Formula  Space group  Method  Result
Na3AlO3  P21/c  r²SCAN  unit cell volume 363.4 Å³; number of formula units Z 4; volume per atom 12.98 Å³
Ti3Te2Se  R32  r²SCAN  unit cell volume (hexagonal axes, 18 atoms) 359.0 Å³; volume per atom 19.95 Å³
Ga3TiO6 (gallium titanium oxide)  #2  r2SCAN+U  unit cell volume (20 atoms) 217.8 Å³
KZn4P3 (potassium zinc phosphide)  #166  PBEsol+D3(BJ)  unit cell volume (hexagonal axes) 447.2 Å³; number of formula units Z 3